Simulation summary

With r2SCAN+rVV10, we obtain for SrRhSb (space group P2_1/c) a magnetic moment per formula unit of 0.00 μB.
Calculations on Ti16CoC8As7 (space group Amm2) with r2SCAN (remark: the magnetic order is undecided) yield a net magnetic moment of 0.92 μB per formula unit.
With PBEsol, we obtain for Ta2O5 (tantalum pentoxide) (space group I4_1/amd) a total magnetic moment of 0.00 μB per formula unit.
With r2SCAN, we obtain for Mg3CuAu2Al3 (space group P-62m) a total magnetic moment per formula unit of 0.00 μ_B.
With r2SCAN, we obtain for NaLi3Mo6Se8 (space group P1) a net magnetic moment of 0.00 μB/formula unit.
With PBE+U, we obtain for FeNi2O3 (space group P-3m1) (remark: not the ground state) a net magnetic moment of 8.00 μB per formula unit.
With r2SCAN, we obtain for Fr3KHg2F9 (space group P-3m1) a magnetic moment of 1.00 μB/formula unit.
Calculations on Ba8SnGe7O24 (space group P1) with HSE06 yield a magnetic moment per formula unit of 0.00 μB.
Calculations on La2Rh2In (space group P4/mbm) with r2SCAN yield a magnetic moment per formula unit of 0.00 μB.
Calculations on Cu3Zr8N12 (space group R-3m) with PBEsol yield a total magnetic moment per formula unit of 0.00 μ_B.
With r2SCAN, we obtain for Mg8RuIr7F48 (space group R-3) (remark: the magnetic order is undecided) a total spin moment of 9.00 μB per formula unit.
With r2SCAN, we obtain for Fr2NaCuF6 (space group Fm-3m) a magnetic moment of 0.00 μB/formula unit.
Calculations on Ti3Pd2C2 (space group R-3m) with r2SCAN yield a net moment of 0.00 μB/formula unit.
Calculations on MoVTe2Se2 (space group P3m1) with LDA (remark: another spin order may be lower) yield a magnetic moment of 0.68 μB per formula unit.
With r2SCAN, we obtain for Cs2SnSb2 (space group Ibam) a magnetic moment of 0.00 μB/formula unit.
Calculations on CdCuSn2O6 (space group R3) with PBEsol (remark: another spin order may be lower) yield a magnetic moment per formula unit of 1.0 μB.